Calculated properties

Q: What does SevenNet-0 (machine-learned potential) give for PtSrF6 (space group Fm-3m, No. 225) ((001) in-plane biaxial strain of +3%)?
A: The V/N is 22.1 Å³/atom.

Task: estimate the PBEsol result for Pt9FeMn2 (space group P-3m1, No. 164).
Answer: transverse sound velocity vt of the polycrystalline aggregate 2.400 km/s and Debye temperature from elastic constants 328.3 K

Task: estimate the r2SCAN result for Pt10YBa (space group Pmmm, No. 47).
Answer: 450 nm reflectance 59 %, 550 nm reflectance 64 %, 633 nm reflectance 65 % and 650 nm reflectance 65 %

Task: estimate the r2SCAN result for SnCoFeV (space group F-43m, No. 216).
Answer: saturation magnetization 0.46 T and electron spin polarisation at εF 1 %